DFT results

r2SCAN+rVV10 gives AuMo<sub>3</sub>Rb<sub>2</sub>As<sub>3</sub> [P2<sub>1</sub>/m] a unit cell volume of 450.5 Å³, a number of atoms in the cell of 18 and a volume per atom of 25.03 Å³.
PBEsol gives Zr<sub>3</sub>HfC<sub>4</sub> [Pm-3m] a unit cell volume of 100.8 Å³ and a number of formula units Z of 1.